{"compound": "MgIn2VO6", "space_group": "P1", "system": "absolute temperature 600 K", "method": "r2SCAN+U", "lattice thermal conductivity along the a axis [W/(m K)]": 3.9, "lattice thermal conductivity along the b axis [W/(m K)]": 3.8, "phonon thermal conductivity parallel to c [W/(m K)]": 3.7}
{"compound": "NASICON-type RbSn2(PO4)3", "system": "Al(Sn), 6c position, (x, y, z) = (0, 0, 0.15)", "method": "r2SCAN with HSE06 band edges", "remark": "further charges may be stable", "(0/-) CTL above the VBM [eV]": 2.02, "(0/-) CTL below the CBM [eV]": 3.69}
{"compound": "CsCl-type RuSi", "space_group": "Pm-3m", "system": "Sb(Si), 1 in every 16 substituted", "method": "r2SCAN+SOC", "remark": "doubtful", "substitution energy [eV]": 2.92}
{"compound": "CaMg(AsO4)F", "space_group": "C2/c", "system": "Al(Mg), growth conditions most conducive to defect formation", "method": "r2SCAN with HSE06 band edges", "formation energy at the VBM for charge state +1 [eV]": -3.36, "formation energy at the VBM for charge state -1 [eV]": 6.80}
{"compound": "Ca2Ni2Al", "space_group": "C2/c", "method": "r2SCAN meta-GGA", "avg. Bader vol. (Ca) [Å^3]": 14.4, "avg. Bader vol. (Ni) [Å^3]": 25.4, "avg. Bader vol. (Al) [Å^3]": 17.7}
{"compound": "AuSn2Bi", "space_group": "Cmcm", "method": "r2SCAN+rVV10", "width of the hyperbolic frequency range [eV]": 0.00, "mean interband ε″ (800–2500 nm)": 57}
{"compound": "MgScIrNi", "space_group": "F-43m", "method": "GGA-PBEsol", "elastic constant C44 [GPa]": 79.93, "direction-averaged Drude plasma frequency [eV]": 3.442, "mean ρ0 × λ over crystal directions [10⁻¹⁶ Ω m²]": 21.96, "Hill-averaged Poisson ratio": 0.341, "longitudinal sound velocity vl (polycrystalline) [km/s]": 4.785, "polycrystalline shear wave velocity [km/s]": 2.350}
{"compound": "TaCr2B4", "space_group": "Immm", "method": "r2SCAN meta-GGA", "mean atomic volume [Å³ per atom]": 8.9}
{"compound": "SrAuScS3", "space_group": "P21/m", "system": "absolute temperature 300 K", "method": "r2SCAN meta-GGA", "remark": "metallic, and in good metals electrons carry most of the heat; the lattice part leaves out scattering by electrons, so may be too high", "phonon thermal conductivity (κph) [W/(m K)]": 2.1, "isotopically pure κph [W/(m K)]": 2.1, "lattice contribution to the thermal conductivity with 100 nm grains [W/(m K)]": 1.7, "lattice thermal diffusivity [mm²/s]": 1.2, "volumetric heat capacity at constant volume [MJ/(m³ K)]": 1.76, "anharmonic phonon linewidth as a percentage of phonon frequency (weighted by heat capacity)": 2.5}
{"compound": "orthorhombic BeSiN2", "space_group": "Pna21", "method": "perturbation theory (r2SCAN)", "ε_inf specified in the AMSET settings": 4.3}
{"compound": "rock-salt CaO", "space_group": "Fm-3m", "system": "interstitial Li", "method": "r2SCAN with HSE06 band edges", "(+/0) CTL above the VBM [eV]": 5.27, "(+/0) CTL below the CBM [eV]": 0.04}
{"compound": "manganocolumbite (MnNb2O6)", "method": "r2SCAN+U", "bulk elastic modulus [GPa]": 147}
{"compound": "Ge5Te4Se", "space_group": "C2/m", "system": "hole carriers", "method": "r2SCAN+SOC", "remark": "The undoped crystal's own electrons and holes change the coefficient by 10 μV/K or more up to 10¹⁸ per cm³ at 300 K, up to 10¹⁹ at 600 K and up to 10²⁰ at 900 K, and the second set's often at heavier doping and lower temperature too. Those values hang on the gap, and on giving electrons and holes the same relaxation time. r2SCAN usually makes a gap too narrow. HSE06 gives these bands a gap of 0.28 eV", "peak relaxation-time-normalized power factor at 300 K with S at least 100 μV K⁻¹ in absolute value [×10¹⁰ W/(m K² s)]": 8.0, "peak relaxation-time-normalized power factor at 600 K with S at least 100 μV K⁻¹ in absolute value [×10¹⁰ W/(m K² s)]": 77}
{"compound": "Hf4ZrN4", "space_group": "I4/m", "method": "GGA-PBEsol", "elastic constant C33 [GPa]": 437.2, "elastic constant C44 [GPa]": 110.4, "Hill-averaged Poisson ratio": 0.271, "longitudinal sound velocity vl (polycrystalline) [km/s]": 5.754, "polycrystalline shear wave velocity [km/s]": 3.226, "elastic Debye temperature θD [K]": 457.5}
{"compound": "Sr2Ni2In3", "space_group": "C2/m", "method": "r2SCAN meta-GGA", "volume-normalized absorption cross section of a small nanosphere in water (400–700 nm) [μm²/μm³]": 21, "volume-normalized absorption cross section of a small nanosphere in water (700–1350 nm) [μm²/μm³]": 6.8}
{"compound": "LaSc2Ge4", "space_group": "Immm", "method": "r2SCAN meta-GGA", "number of electrons in occupied 5d states per La atom": 2.1, "occupied La 5d band centre relative to EF [eV]": -2.41, "number of electrons in occupied 4f states per La atom": 0.2, "occupied La 4f band centre relative to EF [eV]": -1.48, "number of electrons in occupied 3d states per Sc atom": 1.9, "occupied Sc 3d band centre relative to EF [eV]": -1.93}